{"formula": "CmO2", "sg": "Fm-3m", "xc": "r2SCAN", "E_above_hull [meV atom⁻¹]": 0.0, "cohesive energy [eV per atom]": 6.18, "density of states at the Fermi level [per eV per atom]": 0.64, "Sommerfeld parameter γ from the bare DOS at EF [×10⁻⁴ k_B/K per atom]": 1.82, "density [g/cm³]": 11.64, "M_tot [μB per formula unit]": 6}